Simulation summary

| Compound | Symmetry | Method | Remark | Result |
|---|---|---|---|---|
| tetragonal Li$_4$Au$_5$ | I4/mmm | DFT-r2SCAN | - | Au 5d projected DOS at the Fermi level (states/eV per Au atom) 0.042 |
| rhombohedral Na$_2$B$_6$Se$_3$ | R$\bar{3}$c | DFT-r2SCAN | - | density ρ 3.25 g/cm³; energy above the convex hull of competing phases 105 meV/atom; E$_{coh}$ 4.65 eV/atom |
| BaLa2Sb2 | P4/mbm | r2SCAN+rVV10 | - | unsigned quadrupole coupling constant (QCC) of Sb 58.4 MHz; highest nuclear quadrupole resonance frequency of antimony 17.2 MHz |
| monoclinic LiBH$_2$ | Cm | DFT-r2SCAN | - | hole eff. mass (b direction) 0.21 m₀; hole effective mass at 6° from the a axis 4.8 m₀; m$_h$* (6° from c*) 14 m₀ |
| monoclinic Fe$_4$Rh$_3$Pt$_2$ | C2/m | DFT-r2SCAN | - | electronic density of states N(E$_F$) with SO coupling 0.59 per eV per atom; cohesive energy per atom with spin-orbit coupling (SOC) 5.14 eV/atom |
| amorphous HfSiO$_4$ covered by Ir$_3$Tc | - | r2SCAN with HSE06 band edges | a learned potential made the glass; doubtful | E$_F$ − E$_v$ at the interface 3.754 eV |
| α-RbN3 | I4/mcm | DFT-r2SCAN | - | r2SCAN high-frequency relative permittivity 2.46 |
| rhombohedral Ba$_2$Zn$_2$I | R$\bar{3}$m | r2SCAN+rVV10 | - | real permittivity ε′ at 633 nm -1.7; imaginary dielectric function ε$_2$(633 nm) 7.0 |
| tetragonal Ca$_2$MgO$_2$Br$_2$ | I4/mmm | r2SCAN+rVV10 | - | electron effective mass m$_n$* (density of states) 0.82 m₀; effective density of states in the conduction band at room temperature 1.9e+19 per cm³; energy of the next conduction band above the lowest one 0.29 eV; m$_h$ 1.6 m₀; m*$_{DOS}$,h 3.1 m₀; VB effective density of states at room temperature 1.3e+20 per cm³ |
| tetragonal KN$_3$ | I4/mcm | DFT-r2SCAN | - | rigidity modulus 14 GPa; modulus of elasticity in tension 35 GPa |
| tetragonal Zr$_2$GeSiTe$_2$ | P$\bar{4}$m2 | r2SCAN+rVV10 | - | unscreened Drude ħω_p 3.26 eV; minimum unscreened ħω_p over polarizations 1.33 eV; lowest plasmon excitation energy 17.83 eV; solar absorptance of an opaque sample 55 %; visible light transmittance of a 10 nm film 33 %; width of the energy range where the principal components of Re ε differ in sign 0.13 eV |
| melt-quenched amorphous Ti$_{29.9}$Bi$_{4.1}$O$_{66}$ | - | r2SCAN+rVV10 | a learned potential made the glass; this method failed its lab check; its conductivities tend to be low | κ$_{AF}$(600 K) 1.30 W/(m K) |